First-principles data

Within r²SCAN, a complex of C replacing Al and C replacing Al in corundum (aluminium oxide) is found to have a metastable transition level above valence band (+2/+1) of 3.49 eV, a metastable transition level above valence band (-1/-2) of 4.32 eV and a metastable transition level above valence band (-2/-3) of 5.20 eV.

Within r²SCAN, a complex of an As vacancy defect and Si replacing In in CuAu-I ordered In0.5Ga0.5As (atomically ordered alloy) (remark: the host may rearrange around Si_In–v_As(0)) is found to have a metastable transition level above valence band (+1/0) of 0.13 eV.

A complex of an Y vacancy defect and Ge replacing Y in cubic yttrium(III) oxide in Ia-3, #206 was studied in r²SCAN (remark: Ge_Y–v_Y(-4) may not be converged), where its metastable transition level above valence band (-3/-4) equals 3.53 eV.

Within HSE06, a complex of Al replacing Zn and Al replacing Zn in cubic zinc(II) sulfide is found to have a metastable transition level above valence band (+2/+1) of 3.24 eV, a metastable transition level below conduction band (+2/+1) of 0.13 eV, a metastable transition level above valence band (+1/0) of 2.79 eV and a metastable transition level below conduction band (+1/0) of 0.58 eV.

Within r²SCAN, a complex of C replacing O and Be replacing Ga in β-gallia in C2/m, #12 is found to have a metastable transition level above valence band (+4/+3) of 0.44 eV, a metastable transition level above valence band (+3/+2) of 2.38 eV, a metastable transition level above valence band (+2/+1) of 1.59 eV, a metastable transition level above valence band (+1/0) of 2.26 eV and a metastable transition level above valence band (0/-1) of 2.24 eV.

A complex of N replacing O and N replacing O in rutile germanium oxide was studied in HSE06, where its metastable transition level above valence band (+2/+1) equals 1.63 eV, its metastable transition level below conduction band (+2/+1) equals 2.11 eV, its metastable transition level above valence band (+1/0) equals 1.27 eV and its metastable transition level below conduction band (+1/0) equals 2.47 eV.

A complex of a Hf vacancy defect and S replacing O in monoclinic hafnium dioxide in P2_1/c, #14 was studied in r²SCAN (remark: S_O–v_Hf(0) can rearrange into a lower defect; S_O–v_Hf can rearrange into a lower defect), where its metastable transition level above valence band (0/-1) equals 2.76 eV.

Within r²SCAN, a complex of a N vacancy defect and O replacing N in boron nitride (BN) in F-43m, #216 (remark: O_N–v_N can rearrange into a lower defect) is found to have a metastable transition level above valence band (+2/+1) of 2.56 eV and a metastable transition level above valence band (+1/0) of 2.40 eV.

Within HSE06, a complex of N replacing O and Al replacing Ti in anatase titania is found to have a metastable transition level above valence band (+2/+1) of 1.94 eV, a metastable transition level below conduction band (+2/+1) of 1.71 eV, a metastable transition level above valence band (-1/-2) of 1.98 eV and a metastable transition level below conduction band (-1/-2) of 1.67 eV.

A complex of a native N interstitial and Ga replacing Al in w-aluminum nitride was studied in r²SCAN, where its metastable transition level above valence band (-2/-3) equals 3.72 eV.

A complex of an O vacancy defect and Sr replacing Zr in m-zirconium oxide was studied in HSE06 (remark: the host may rearrange around Sr_Zr–v_O(+2)), where its metastable transition level above valence band (+2/+1) equals 1.24 eV and its metastable transition level below conduction band (+2/+1) equals 3.97 eV.

Within PBE0, a complex of an O vacancy defect and Sr replacing La in hexagonal lanthanum(III) oxide in P-3m1, #164 is found to have a metastable transition level above valence band (-1/-2) of 5.57 eV and a metastable transition level above valence band (-2/-3) of 5.59 eV.

A complex of a H interstitial and Ti replacing Si in 4H-silicon carbide in P6_3mc, #186 was studied in HSE06, where its metastable transition level above valence band (+1/0) equals 2.11 eV, its metastable transition level below conduction band (+1/0) equals 1.03 eV, its metastable transition level above valence band (0/-1) equals 1.56 eV and its metastable transition level below conduction band (0/-1) equals 1.58 eV.

Within HSE06, a complex of Y replacing Sn and Ga replacing Sn in α-stannous oxide in P4/nmm, #129 is found to have a metastable transition level above valence band (+2/+1) of 0.41 eV, a metastable transition level below conduction band (+2/+1) of 0.20 eV, a metastable transition level above valence band (+1/0) of 0.24 eV and a metastable transition level below conduction band (+1/0) of 0.38 eV.

A complex of an O vacancy defect and Li replacing Zn in IGZO (InGaZnO4) in P2/m, #10 (atomically ordered alloy) was studied in HSE06, where its metastable transition level above valence band (+1/0) equals 2.89 eV, its metastable transition level below conduction band (+1/0) equals 0.09 eV, its metastable transition level above valence band (0/-1) equals 2.84 eV and its metastable transition level below conduction band (0/-1) equals 0.14 eV.